Q: What does DFT (r2SCAN) give for PtCu15Au4 (P4/mmm, No. 123)?
A: The energy above hull is 1 meV/atom, the cohesive energy is 3.96 eV/atom, the states at Fermi level is 0.22 per eV per atom, the unenhanced Sommerfeld coefficient is 10.4 mJ/(mol K²), the density is 12.46 g/cm³ and the formation energy with spin-orbit coupling is -0.078 eV/atom.

Q: What does DFT (r2SCAN) give for Sr4AlSi3 (Pmm2, No. 25)?
A: The energy above hull is 18 meV/atom, the cohesive energy is 3.58 eV/atom, the states at Fermi level is 0.25 per eV per atom, the unenhanced Sommerfeld coefficient is 4.80 mJ/(mol K²) and the density is 3.29 g/cm³.

Q: What does DFT (r2SCAN) give for TiW (Cmmm, No. 65)?
A: The vibrational entropy (50 K) is 5.2 J/(mol K), the vibrational entropy (100 K) is 20.0 J/(mol K), the vibrational entropy (200 K) is 46.4 J/(mol K), the vibrational entropy (298 K) is 64.6 J/(mol K), the vibrational entropy (600 K) is 98.4 J/(mol K) and the vibrational entropy (1000 K) is 123.6 J/(mol K).

Q: What does DFT (r2SCAN) give for YCo2Zn5 (Immm, No. 71)?
A: The energy above hull is 156 meV/atom, the cohesive energy is 2.72 eV/atom, the states at Fermi level is 0.40 per eV per atom, the unenhanced Sommerfeld coefficient is 7.52 mJ/(mol K²) and the density is 7.04 g/cm³.